Calculations on Cu$_7$In (Fm$\bar{3}$m) with r²SCAN yield a rigidity modulus of 49.5 GPa, a Young's modulus of 133 GPa, a Poisson ratio of 0.34, a crystallographic density D$_x$ of 9.16 g/cm³, an inverse volume compressibility of 142 GPa and a Ranganathan–Ostoja-Starzewski anisotropy index of 1.8.